Simulation summary

Mg2Pt6B (No. 225) by r2SCAN, harmonic → high-to-low edge ratio of the lowest-lying vibrational band gap at the r2SCAN level (1 if no gap opens) 1.05, zero-point energy (ZPE) calculated with r2SCAN 36.2 meV per atom, entropy of lattice vibrations at 298 K at the r2SCAN level 308.7 J/(mol K)
TiSn4O10 (P-421m) by r2SCAN, harmonic → high-to-low edge ratio of the lowest-lying vibrational band gap at the r2SCAN level (1 if no gap opens) 1.02, zero-point energy (ZPE) calculated with r2SCAN 71.3 meV per atom, entropy of lattice vibrations at 298 K at the r2SCAN level 264 J/(mol K)
alpha-ThSi2-type LaSi2 by r2SCAN, harmonic → high-to-low edge ratio of the lowest-lying vibrational band gap at the r2SCAN level (1 if no gap opens) 1.08, zero-point energy (ZPE) calculated with r2SCAN 37.7 meV per atom, entropy of lattice vibrations at 298 K at the r2SCAN level 90.3 J/(mol K)
Co2P (No. 225) by r2SCAN, harmonic → high-to-low edge ratio of the lowest-lying vibrational band gap at the r2SCAN level (1 if no gap opens) 1.29, zero-point energy (ZPE) calculated with r2SCAN 54.1 meV per atom, entropy of lattice vibrations at 298 K at the r2SCAN level 61.2 J/(mol K); vs measured: Co2P (rhomb, Pnma): standard entropy 77.4 J/(mol K) (298 K)